Calculated properties

| compound | symmetry | case | method | phonon frequency at 50% of cumulative κ_lat (grain size 100 nm) [cm⁻¹] | phonon frequency at 90% of cumulative κ_lat (grain size 100 nm) [cm⁻¹] |
|---|---|---|---|---|---|
| K4Y3SbSe8 | R-3m | at 300 K | r²SCAN+rVV10 | 62 | 138 |